Computed values

| formula | symmetry | functional | remark | net magnetic moment μ [μB per atom] |
|---|---|---|---|---|
| ZnCd4 | P-3m1 | DFT (r2SCAN) | - | 0.00 |
| CH3O2N | P-1 | r2SCAN+D4 | - | 0.00 |
| U2O4BrCl3 | C2/m | r2SCAN+U | - | 0.00 |
| Mn2CrTe3 | P6322 | r2SCAN+rVV10 | - | 0.67 |
| Sn5SiO12P2 | P21 | r2SCAN+rVV10 | - | 0.00 |
| ZnAs2 (zinc diarsenide) | I4122 | r2SCAN+rVV10 | - | 0.00 |
| CdLi2GeS4 | Pmn21 | r2SCAN+rVV10 | - | 0.00 |
| Ba11Sb4Se5 | C2/m | DFT (r2SCAN) | - | 0.00 |
| CuNa5O2S | P4/mmm | DFT (r2SCAN) | - | 0.00 |
| Ti3Ac2Si2O13 | Cm | DFT (r2SCAN) | - | 0.00 |
| Sr2PN3 | Cm | hybrid DFT (HSE06) | - | 0.00 |
| Tm2TeS2 | Immm | DFT-PBEsol | 4f moments left out | 0.00 |